delafossite copper indium oxide (R-3m, rhombohedral), +3.38% shear strain between [0001] and [11-20] by HSE06 (remark: doubtful) → hole eff. mass (directional harmonic avg.) 2.337 mₑ
ScAgO2 (P63/mmc), +1% biaxial strain in the (0001) plane by r2SCAN → average electron effective mass 0.60 mₑ
Fe9HoSc2 (R-3m, rhombohedral) by r2SCAN → incompressibility 118 GPa
AlGaIn2S4 (I-4, tetragonal) by HSE06 → calculated minimum direct energy gap 2.38 eV, calculated band gap with SOC 1.90 eV
Al4CuMn3 (Pmmm, orthorhombic), -2.4% biaxial strain in the (001) plane by r2SCAN → magnetization M 0.88 μB/atom
Cu2ErGe2 (I4/mmm, tetragonal) by r2SCAN → stiffness coefficient c11 192 GPa, stiffness coefficient c12 64.9 GPa, stiffness coefficient c13 79.6 GPa, stiffness coefficient c33 196 GPa, stiffness coefficient c44 69.6 GPa, stiffness coefficient c66 51.4 GPa
Na2O7Sb4 (C2/c, monoclinic) by r2SCAN → hole effective mass along [010] 1.6 mₑ, m_h* (⊥ ab plane) 2.2 mₑ, hole effective mass along the a axis 2.7 mₑ
LiO8Ta3 (C2/c, monoclinic), Ce at the Li position, in the growth that favours it most by r²SCAN with HSE06 band edges (remark: further charges may be stable) → ΔH_f (E_F = E_VBM + E_g/2) -2.54 eV
Cu2HgS3SnTe (Cm, monoclinic) by HSE06 → calculated minimum direct energy gap 0.63 eV, theoretical density 5.89 g/cm3, energy above the convex hull of competing phases 50 meV/atom
BrCl3Cs2Sr (Immm, orthorhombic) by r²SCAN+rVV10 → hole effective mass along [010] 4.8 mₑ, m_h* (∥ c) 13 mₑ
NbPdTe5 (Pnma, orthorhombic) by r²SCAN+rVV10 (remark: metallic, and in good metals electrons carry most of the heat) → Pugh's ductility index (B/G) 2.27, v_l 2.80 km s⁻¹, S-wave velocity V_S 1.47 km s⁻¹, mean sound velocity v_m 1.65 km s⁻¹, Θ_D 162 K, minimum lattice thermal conductivity 0.35 W/(m K)
Mg2PdY (Cmcm, orthorhombic) by r2SCAN → formation energy from the elements -0.53 eV/atom
Ti0.88Sc0.12O1.94 glass by r²SCAN+rVV10 (remark: a learned potential made the glass) → ⟨Z*⟩ of O -2.64 e, ⟨Z*⟩ of Sc 4.17 e, ⟨Z*⟩ of Ti 5.24 e
tungsten(VI) oxide (Pnma, orthorhombic) by r2SCAN → calculated E_gap 1.29 eV [lab value: WO3 (P21/c): band gap 2.7 eV]
barium sulfite (P2_1/m, monoclinic) by PBEsol → volume per atom 16.0 Å3/atom
AgMnSe2 (R3m, rhombohedral) by PBEsol → electronic DOS in a window of about ±0.2 eV centered on the Fermi energy 0.532 states/eV per atom, Fermi velocity averaged over the Fermi surface 3.330 10⁵ m/s, largest single-site spin moment (m_max) 3.562 μB, magnetocrystalline anisotropy energy (positive for an easy axis) 0.049 meV/atom, E_MCA/V (easy axis positive) 0.389 MJ/m³, m_L (most magnetic element) 0.030 μB